HSE06 + SOC gives AlTaS₄ [P2/m] a thermopower S (undoped, best-conducting direction, 300 K) of -932 uV/K, a thermopower S (undoped, best-conducting direction, 600 K) of -534 uV/K, a thermopower S (undoped, best-conducting direction, 900 K) of -372 uV/K, a S (undoped, second-best conducting axis, 300 K) of 662 uV/K, a S (undoped, second-best conducting axis, 600 K) of 355 uV/K and a S (undoped, second-best conducting axis, 900 K) of 237 uV/K.
r2SCAN + SOC predicts that Mg₂HgZnSe₄ [I4̄2m] has a Seebeck coefficient α at 900 K without doping of -628 uV/K.
r2SCAN + SOC predicts that niobium oxide triiodide [C2] (remark: The undoped crystal's own electrons and holes change the coefficient by 10 μV/K or more up to 10¹⁹ per cm³ at 900 K, and the second set's often at heavier doping and lower temperature too. Those values hang on the gap, and on giving electrons and holes the same relaxation time. r2SCAN usually makes a gap too narrow. HSE06 gives these bands a gap of 1.42 eV) has a Seebeck coefficient α at 600 K without doping of 594 uV/K and a Seebeck coefficient α at 900 K without doping of 434 uV/K.
r2SCAN + SOC gives PtTi₃S₈ [R3̄m] (remark: The undoped crystal's own electrons and holes change the coefficient by 10 μV/K or more up to 10¹⁹ per cm³ at 600 K and up to 10²⁰ at 900 K, and the second set's often at heavier doping and lower temperature too. Those values hang on the gap, and on giving electrons and holes the same relaxation time. r2SCAN usually makes a gap too narrow. HSE06 gives these bands a gap of 0.74 eV) a thermoelectric power of the undoped crystal parallel to the a axis at 300 K of 158 uV/K, a thermoelectric power of the undoped crystal parallel to the a axis at 600 K of 104 uV/K, a thermoelectric power of the undoped crystal parallel to the a axis at 900 K of 74 uV/K, an undoped thermopower at 300 K with ∇T along c of -290 uV/K, an undoped thermopower at 600 K with ∇T along c of -260 uV/K and an undoped thermopower at 900 K with ∇T along c of -170 uV/K.
HSE06 + SOC gives Ag₃O [P3̄1m] a Seebeck coefficient α at 300 K without doping of -114 uV/K, a Seebeck coefficient α at 600 K without doping of -96 uV/K and a Seebeck coefficient α at 900 K without doping of -85 uV/K.
r2SCAN + SOC predicts that BaGa2Te4 [Cccm] (remark: The undoped crystal's own electrons and holes change the coefficient by 10 μV/K or more up to 10¹⁸ per cm³ at 600 K and up to 10¹⁹ at 900 K, and the second set's often at heavier doping and lower temperature too. Those values, of which some even have their sign reversed, hang on the gap, and on giving electrons and holes the same relaxation time. r2SCAN usually makes a gap too narrow. HSE06 gives these bands a gap of 0.95 eV) has an undoped thermopower at 300 K with ∇T along c of -662 uV/K, an undoped thermopower at 600 K with ∇T along c of -337 uV/K and an undoped thermopower at 900 K with ∇T along c of -242 uV/K.
r2SCAN + SOC predicts that Cu₂HgSiSe₂S₂ [Fmm2] (remark: The undoped crystal's own electrons and holes change the coefficient by 10 μV/K or more up to 10¹⁸ per cm³ at 600 K and up to 10¹⁹ at 900 K, and the second set's often at heavier doping and lower temperature too. Those values, of which some even have their sign reversed, hang on the gap, and on giving electrons and holes the same relaxation time. r2SCAN usually makes a gap too narrow. HSE06 gives these bands a gap of 1.30 eV) has a Seebeck coefficient α at 300 K without doping of -621 uV/K, a Seebeck coefficient α at 600 K without doping of -301 uV/K and a Seebeck coefficient α at 900 K without doping of -218 uV/K.
r2SCAN + SOC gives Sr₂ZnHfS₅ [Cmc2₁] a thermoelectric power of the undoped crystal parallel to the a axis at 900 K of -592 uV/K and a thermopower S (undoped, b direction, 900 K) of 636 uV/K.
r2SCAN + SOC predicts that Cd₃BeTe₄ [P4̄3m] has a Seebeck coefficient α at 900 K without doping of -550 uV/K.
r2SCAN + SOC gives BaIn₂As₂ [P2/m] (remark: The undoped crystal's own electrons and holes change the coefficient by 10 μV/K or more up to 10¹⁸ per cm³ at 600 K and up to 10¹⁹ at 900 K, and the second set's often at heavier doping and lower temperature too. Those values hang on the gap, and on giving electrons and holes the same relaxation time. r2SCAN usually makes a gap too narrow. HSE06 gives these bands a gap of 0.67 eV) a Seebeck coefficient S of the undoped material at 300 K along the principal axis of lowest conductivity of -508 uV/K, a Seebeck coefficient S of the undoped material at 600 K along the principal axis of lowest conductivity of -274 uV/K and a Seebeck coefficient S of the undoped material at 900 K along the principal axis of lowest conductivity of -206 uV/K.
HSE06 + SOC predicts that Zr₂SeS₃ [Pmn2₁] has a thermoelectric power of the undoped crystal parallel to the a axis at 900 K of -97 uV/K, a thermopower S (undoped, b direction, 900 K) of -313 uV/K and an undoped thermopower at 900 K with ∇T along c of 950 uV/K.
r2SCAN + SOC predicts that Ge₂TeSe [R3m] (remark: The undoped crystal's own electrons and holes change the coefficient by 10 μV/K or more up to 10¹⁸ per cm³ at 300 K, up to 10¹⁹ at 600 K and up to 10²⁰ at 900 K, and the second set's often at heavier doping and lower temperature too. Those values, of which some even have their sign reversed, hang on the gap, and on giving electrons and holes the same relaxation time. r2SCAN usually makes a gap too narrow. HSE06 gives these bands a gap of 0.30 eV) has a thermoelectric power of the undoped crystal parallel to the a axis at 300 K of -33 uV/K, a thermoelectric power of the undoped crystal parallel to the a axis at 600 K of -52 uV/K, a thermoelectric power of the undoped crystal parallel to the a axis at 900 K of -61 uV/K, an undoped thermopower at 300 K with ∇T along c of -243 uV/K, an undoped thermopower at 600 K with ∇T along c of -185 uV/K and an undoped thermopower at 900 K with ∇T along c of -162 uV/K.
HSE06 + SOC gives BiSbS₃ [Pnma] a thermoelectric power of the undoped crystal parallel to the a axis at 900 K of -451 uV/K and a thermopower S (undoped, b direction, 900 K) of -541 uV/K.
r2SCAN + SOC gives Ba₆TeSe₃S₂ [C2/m] a thermopower S (undoped, best-conducting direction, 900 K) of -227 uV/K, a S (undoped, second-best conducting axis, 900 K) of -414 uV/K and a Seebeck coefficient S of the undoped material at 900 K along the principal axis of lowest conductivity of -974 uV/K.
r2SCAN + SOC predicts that Ba₂Cu₂HfSe₅ [C2/m] (remark: The undoped crystal's own electrons and holes change the coefficient by 10 μV/K or more up to 10¹⁸ per cm³ at 300 K, up to 10¹⁹ at 600 K and up to 10²⁰ at 900 K, and the second set's often at heavier doping and lower temperature too. Those values, of which some even have their sign reversed, hang on the gap, and on giving electrons and holes the same relaxation time. r2SCAN usually makes a gap too narrow. HSE06 gives these bands a gap of 0.67 eV) has a thermopower S (undoped, best-conducting direction, 300 K) of -134 uV/K, a thermopower S (undoped, best-conducting direction, 600 K) of -167 uV/K, a thermopower S (undoped, best-conducting direction, 900 K) of -167 uV/K, a S (undoped, second-best conducting axis, 300 K) of -135 uV/K, a S (undoped, second-best conducting axis, 600 K) of 15 uV/K and a S (undoped, second-best conducting axis, 900 K) of 110 uV/K.
r2SCAN + SOC gives MgSb2Te4 [R-3m] (remark: The undoped crystal's own electrons and holes change the coefficient by 10 μV/K or more up to 10¹⁸ per cm³ at 600 K and up to 10¹⁹ at 900 K, and the second set's often at heavier doping and lower temperature too. Those values, of which some even have their sign reversed, hang on the gap, and on giving electrons and holes the same relaxation time. r2SCAN usually makes a gap too narrow. HSE06 gives these bands a gap of 0.48 eV) a thermoelectric power of the undoped crystal parallel to the a axis at 300 K of -287 uV/K, a thermoelectric power of the undoped crystal parallel to the a axis at 600 K of -167 uV/K, a thermoelectric power of the undoped crystal parallel to the a axis at 900 K of -140 uV/K, an undoped thermopower at 300 K with ∇T along c of 313 uV/K and an undoped thermopower at 900 K with ∇T along c of -165 uV/K.
r2SCAN + SOC predicts that C₁₀H₈AgClN₂ [C2/c] has a Seebeck coefficient α at 900 K without doping of 790 uV/K.
r2SCAN + SOC predicts that BaTiN₂ [P4/nmm] (remark: The undoped crystal's own electrons and holes change the coefficient by 10 μV/K or more up to 10¹⁸ per cm³ at 900 K, and the second set's often at heavier doping and lower temperature too. Those values hang on the gap, and on giving electrons and holes the same relaxation time. r2SCAN usually makes a gap too narrow. HSE06 gives these bands a gap of 1.74 eV) has a Seebeck coefficient α at 600 K without doping of -362 uV/K and a Seebeck coefficient α at 900 K without doping of -212 uV/K.
HSE06 + SOC predicts that SrAgP [P6₃/mmc] has a Seebeck coefficient α at 600 K without doping of 392 uV/K and a Seebeck coefficient α at 900 K without doping of 274 uV/K.
HSE06 + SOC gives Bi₂OSe₂ [P4/nmm] a thermoelectric power of the undoped crystal parallel to the a axis at 300 K of -253 uV/K, a thermoelectric power of the undoped crystal parallel to the a axis at 600 K of -141 uV/K and a thermoelectric power of the undoped crystal parallel to the a axis at 900 K of -93 uV/K.
HSE06 + SOC gives Ca₂Zn₂As₃ [C2/m] a thermopower S (undoped, best-conducting direction, 600 K) of 166 uV/K, a thermopower S (undoped, best-conducting direction, 900 K) of 164 uV/K, a S (undoped, second-best conducting axis, 600 K) of -336 uV/K, a S (undoped, second-best conducting axis, 900 K) of -197 uV/K, a Seebeck coefficient S of the undoped material at 600 K along the principal axis of lowest conductivity of -244 uV/K and a Seebeck coefficient S of the undoped material at 900 K along the principal axis of lowest conductivity of -118 uV/K.
HSE06 + SOC predicts that Cu2MgSnS4 [I-42m] has a thermoelectric power of the undoped crystal parallel to the a axis at 900 K of -419 uV/K and an undoped thermopower at 900 K with ∇T along c of -493 uV/K.
r2SCAN + SOC gives CaIn₂ [P6₃/mmc] (remark: The undoped crystal's own electrons and holes change the coefficient by 10 μV/K or more up to 10²⁰ per cm³ at 300 K, up to 10²¹ at 600 K and up to 10²¹ at 900 K, and the second set's often at heavier doping and lower temperature too. Those values, of which some even have their sign reversed, hang on the overlap, and on giving electrons and holes the same relaxation time. r2SCAN can close a real gap. HSE06 gives these bands no gap) a thermoelectric power of the undoped crystal parallel to the a axis at 300 K of -18 uV/K, a thermoelectric power of the undoped crystal parallel to the a axis at 600 K of -36 uV/K, a thermoelectric power of the undoped crystal parallel to the a axis at 900 K of -49 uV/K, an undoped thermopower at 300 K with ∇T along c of 7 uV/K, an undoped thermopower at 600 K with ∇T along c of 10 uV/K and an undoped thermopower at 900 K with ∇T along c of 12 uV/K.
r2SCAN + SOC predicts that 2H-tungsten disulphide (remark: The undoped crystal's own electrons and holes change the coefficient by 10 μV/K or more up to 10¹⁸ per cm³ at 900 K, and the second set's often at heavier doping and lower temperature too. Those values hang on the gap, and on giving electrons and holes the same relaxation time. r2SCAN usually makes a gap too narrow. HSE06 gives these bands a gap of 1.51 eV) has a Seebeck coefficient α at 900 K without doping of -69 uV/K.